DFT results

At the DFT-r2SCAN level, ZnRh3Ti4 (P4/mmm) shows a wavelength at the reflectance minimum of 470 nm and a R_min at the reflectivity dip of 48 %.

At the DFT-r2SCAN level, In2Cu4MnMg (P4/mmm) shows a wavelength at the reflectance minimum of 460 nm and a R_min at the reflectivity dip of 54 %.

According to DFT-r2SCAN, AlTa (Cmcm) has a wavelength at the reflectance minimum of 480 nm and a R_min at the reflectivity dip of 47 %.

According to DFT-r2SCAN, ZnNiDy (P-62m) has a wavelength at the reflectance minimum of 540 nm and a R_min at the reflectivity dip of 53 %.

According to DFT-r2SCAN, RhCaSb2 (P4/nmm) has a wavelength at the reflectance minimum of 420 nm and a R_min at the reflectivity dip of 38 %.

According to DFT-r2SCAN, GaMo2TiC2 (P63/mmc) has a wavelength at the reflectance minimum of 520 nm and a R_min at the reflectivity dip of 46 %.

At the DFT-r2SCAN level, Zn3NiSr4 (Pmm2) shows a wavelength at the reflectance minimum of 390 nm and a R_min at the reflectivity dip of 49 %.

According to DFT-r2SCAN, ScZrCu (I4mm) has a wavelength at the reflectance minimum of 740 nm and a R_min at the reflectivity dip of 56 %.

According to r²SCAN+U, V4O9 (Pnma) has a wavelength at the reflectance minimum of 630 nm and a R_min at the reflectivity dip of 16 %.

At the DFT-r2SCAN level, ZnAgZrMg (F-43m) shows a wavelength at the reflectance minimum of 560 nm and a R_min at the reflectivity dip of 49 %.

According to DFT-r2SCAN, TiPt3Cu2 (Cmmm) has a wavelength at the reflectance minimum of 630 nm and a R_min at the reflectivity dip of 56 %.

At the DFT-r2SCAN level, AlNiON (P4/nmm) shows a wavelength at the reflectance minimum of 430 nm and a R_min at the reflectivity dip of 26 %.